Calculated properties

Compound & Space group & Functional & Result \\
\hline
rosiaite-type manganese antimonate & - & DFT (r2SCAN) & volume of the conventional unit cell (9 atoms) 109.3 Å³ \\
Ta$_5$C$_3$P$_2$ & R$\bar{3}$m, no. 166 & DFT (PBEsol) & cell volume (hexagonal axes, Z = 3) 380.6 Å³; volume per atom 12.69 Å³ \\
BAsO$_3$ & P$\bar{3}$, no. 147 & r2SCAN+rVV10 & unit cell volume 139.1 Å³; number of atoms in the cell 10 \\
potassium metagallate & I$\bar{4}$2d, no. 122 & OFR2 & unit cell volume (16 atoms) 237.4 Å³ \\
HfZrMoPd & P4mm & DFT (r2SCAN) & volume of the unit cell (Z = 1) 73.16 Å³ \\
CaVO$_2$ & R$\bar{3}$m, no. 166 & DFT (r2SCAN) & unit cell volume (hexagonal axes) 137.5 Å³; number of atoms in the cell 12 \\
Pd$_3$Al$_2$ & I4/mmm, no. 139 & DFT (r2SCAN) & unit-cell volume 143.0 Å³; number of formula units Z 2; volume per atom 14.30 Å³ \\
Co$_3$Ni$_3$Cu & P6$_3$/m, no. 176 & DFT (r2SCAN) & conventional cell volume (Z = 2) 150.6 Å³ \\